{"compound": "Ge1 Li1 Mn2", "space_group": "Cmcm", "method": "PBE", "net moment per formula unit [μB]": 0.00}
{"compound": "Ge1 Pb1 S2", "space_group": "P21/c", "method": "r²SCAN+rVV10", "magnetic moment [μB/formula unit]": 0.00}
{"compound": "Br2 Mg2 Na1 P1", "space_group": "R-3m", "method": "r²SCAN+rVV10", "magnetic moment [μB/formula unit]": 0.00}
{"compound": "Sc8SiTe3", "space_group": "Pm", "method": "r²SCAN", "total magnetic moment [μB per formula unit]": 0.00}
{"compound": "Mn7 Ni9", "space_group": "I4/mmm", "method": "r²SCAN", "remark": "the magnetic order is undecided", "net moment [μB/formula unit]": 5.58}
{"compound": "Al7 At1 Au24 La16", "space_group": "Cm", "method": "r²SCAN", "magnetic moment per formula unit [μB]": 0.00}
{"compound": "F5 Mn2", "space_group": "C2", "method": "r²SCAN+U", "total magnetic moment [μB per formula unit]": 0.00}
{"compound": "Ba4 Ir2 O12 Ti1", "space_group": "R-3m", "method": "PBE0", "remark": "the magnetic order is undecided", "total magnetic moment [μB per formula unit]": 0.00}